Simulation summary

compound & space group & theory & result \\
\hline
Al₂Cr₃B & P4₁32 & PBE & cell volume (Z = 4) 280.1 Å³ \\
TaGdCa₂O₆ & P2₁/c & r²SCAN & unit cell volume 265.8 Å³; number of atoms in the cell 20; volume per atom 13.29 Å³ \\